Computed values

Calculations on Cu$_{2}$CdSnS$_{3}$Se (space group Cc) with r²SCAN yield a unit cell volume (32 atoms) of 709.3 Å³.
Calculations on copper indium telluride (space group I$\bar{4}$2d) with HSE yield a conventional cell volume of 489.3 Å³ and a number of formula units Z of 4.